Simulation summary

Y₄CoGa₃W₄O₂₄ [P1]; r²SCAN+rVV10; cell volume (Z = 1) 403.2 Å³